cubic IrSbTe (P213, #198); r2SCAN (remark: signs depend on the cell's orientation); linear electrooptic coefficient r41 (electronic only): 0.42 pm/V
rhombohedral LaBiO3 (R3c, #161); r2SCAN (remark: signs depend on the cell's orientation); linear electrooptic coefficient r33 (electronic only): -0.87 pm/V; linear electrooptic coefficient r13 (electronic only): -0.74 pm/V; linear electrooptic coefficient r51 (electronic only): -0.78 pm/V; linear electrooptic coefficient r22 (electronic only): -0.39 pm/V
rhombohedral ZnAlAsS (R3m, #160); r2SCAN (remark: signs depend on the cell's orientation); linear electrooptic coefficient r51 (electronic only): -1.14 pm/V; linear electrooptic coefficient r22 (electronic only): -1.25 pm/V; linear electrooptic coefficient r13 (electronic only): -1.13 pm/V; linear electrooptic coefficient r33 (electronic only): 1.64 pm/V
stannite Cu2ZnSiS4 (I-42m, #121); r2SCAN (remark: signs depend on the cell's orientation); linear electrooptic coefficient r41 (electronic only): 0.13 pm/V; linear electrooptic coefficient r63 (electronic only): 0.13 pm/V